First-principles data

Crystal, Symmetry, Functional, Remark, Magnetic moment [μB/formula unit]
Na3Pt10Si5, "R32, #155", r2SCAN, -, 0.00
LaMnSi, "P4/nmm, #129", PBEsol, -, 1.80
Ca3SnI2, P-3m1, r2SCAN+rVV10, -, 0.00
Co3Mo4NiRh8, "Cm, #8", r2SCAN+rVV10, another spin order may be lower, 4.69
β-FeNaO2, -, r2SCAN0, in its own antiferromagnetic order, 0.00
CuTa3O8, C2/c, r2SCAN, -, 0.00
Mg4P6Rh7, "Im-3m, #229", r2SCAN, -, 0.00
FeNi5P, "P4/mmm, #123", HSE06, other calculations of this phase find no net moment, 5.15